Task: estimate the r2SCAN meta-GGA result for CuScY₂ (Pnma).
Answer: energy above the convex hull 45 meV per atom, cohesive energy E_c 4.13 eV atom⁻¹, density of states at the Fermi energy 0.44 per eV per atom, γ_bare 4.12 mJ/(mol K²) and crystal density 4.73 g/cc

Task: estimate the r2SCAN meta-GGA result for CuSn₃Y₂ (Fmmm).
Answer: energy above the convex hull 155 meV per atom, cohesive energy E_c 4.16 eV atom⁻¹, density of states at the Fermi energy 0.32 per eV per atom, γ_bare 4.56 mJ/(mol K²), crystal density 6.75 g/cc and formation energy with SOC -0.506 eV atom⁻¹

Task: estimate the r2SCAN meta-GGA result for AsGe₄Th₅ (I4/m).
Answer: energy above the convex hull 0.0 meV per atom, cohesive energy E_c 5.88 eV atom⁻¹, density of states at the Fermi energy 0.32 per eV per atom, γ_bare 7.6 mJ/(mol K²), crystal density 9.01 g/cc and formation energy with SOC -1.079 eV atom⁻¹

Q: What does r2SCAN meta-GGA give for NiRh₅Ta₂ (Pbam)?
A: The energy above the convex hull is 6 meV per atom, the cohesive energy E_c is 6.57 eV atom⁻¹, the density of states at the Fermi energy is 0.64 per eV per atom, the γ_bare is 12.00 mJ/(mol K²), the crystal density is 13.8 g/cc and the formation energy with SOC is -0.597 eV atom⁻¹.

Task: estimate the r2SCAN meta-GGA result for Pd2InGa (P63/mmc).
Answer: energy above the convex hull 10 meV per atom, cohesive energy E_c 3.96 eV atom⁻¹, density of states at the Fermi energy 0.25 per eV per atom, γ_bare 2.40 mJ/(mol K²) and crystal density 9.62 g/cc

Q: What does r²SCAN+rVV10 give for Bi3Sb (R3m)?
A: The energy above the convex hull is 9 meV per atom, the cohesive energy E_c is 2.61 eV atom⁻¹, the density of states at the Fermi energy is 0.06 per eV per atom, the γ_bare is 0.56 mJ/(mol K²), the crystal density is 9.06 g/cc and the formation energy with SOC is 0.013 eV atom⁻¹.

Task: estimate the r2SCAN meta-GGA result for AuGaInLa (F4̄3m).
Answer: energy above the convex hull 143 meV per atom, cohesive energy E_c 3.77 eV atom⁻¹, density of states at the Fermi energy 0.35 per eV per atom, γ_bare 3.36 mJ/(mol K²), crystal density 9.31 g/cc and formation energy with SOC -0.619 eV atom⁻¹

Q: What does r2SCAN meta-GGA give for GeLaMn₂P (I4mm)?
A: The energy above the convex hull is 36 meV per atom, the cohesive energy E_c is 4.35 eV atom⁻¹, the density of states at the Fermi energy is 0.39 per eV per atom, the γ_bare is 4.65 mJ/(mol K²) and the crystal density is 6.25 g/cc.

Q: What does r2SCAN meta-GGA give for Al₃Ga₂Mg₂ (C2/m)?
A: The energy above the convex hull is 47 meV per atom, the cohesive energy E_c is 2.89 eV atom⁻¹, the density of states at the Fermi energy is 0.26 per eV per atom, the γ_bare is 4.27 mJ/(mol K²) and the crystal density is 3.51 g/cc.

Q: What does r2SCAN meta-GGA give for AlPdRhZn (P4mm)?
A: The energy above the convex hull is 54 meV per atom, the cohesive energy E_c is 4.48 eV atom⁻¹, the density of states at the Fermi energy is 0.28 per eV per atom, the γ_bare is 2.60 mJ/(mol K²) and the crystal density is 9.21 g/cc.

Q: What does r2SCAN meta-GGA give for Au₂CuHf₂ScZn₃ (Amm2)?
A: The energy above the convex hull is 20 meV per atom, the cohesive energy E_c is 4.00 eV atom⁻¹, the density of states at the Fermi energy is 0.55 per eV per atom, the γ_bare is 11.70 mJ/(mol K²), the crystal density is 11.35 g/cc and the formation energy with SOC is -0.480 eV atom⁻¹.

Task: estimate the r2SCAN meta-GGA result for Au4Zn5Al (C2/m).
Answer: energy above the convex hull 72 meV per atom, cohesive energy E_c 2.66 eV atom⁻¹, density of states at the Fermi energy 0.22 per eV per atom, γ_bare 5.2 mJ/(mol K²), crystal density 12.22 g/cc and formation energy with SOC -0.204 eV atom⁻¹

Task: estimate the r2SCAN meta-GGA result for Mg₂Pt₃Sc (P4/mmm).
Answer: energy above the convex hull 7 meV per atom, cohesive energy E_c 5.14 eV atom⁻¹, density of states at the Fermi energy 0.29 per eV per atom, γ_bare 4.08 mJ/(mol K²), crystal density 11.55 g/cc and formation energy with SOC -1.022 eV atom⁻¹

Task: estimate the r²SCAN+U+rVV10 result for Ag₃Cl₈Mn (C2/m).
Answer: energy above the convex hull 18 meV per atom, density of states at the Fermi energy 0.39 per eV per atom, γ_bare 11.2 mJ/(mol K²) and crystal density 3.90 g/cc

Task: estimate the r2SCAN meta-GGA result for B₂CrW₂ (P4/mbm).
Answer: energy above the convex hull 0.0 meV per atom, cohesive energy E_c 6.73 eV atom⁻¹, density of states at the Fermi energy 0.47 per eV per atom, γ_bare 5.60 mJ/(mol K²), crystal density 13.9 g/cc and formation energy with SOC -0.354 eV atom⁻¹

Task: estimate the r²SCAN+U result for FeNi₃O₂₄P₆Sn₂ (R3).
Answer: energy above the convex hull 110 meV per atom, density of states at the Fermi energy 0.25 per eV per atom, γ_bare 21.6 mJ/(mol K²), crystal density 3.98 g/cc and formation energy with SOC -2.034 eV atom⁻¹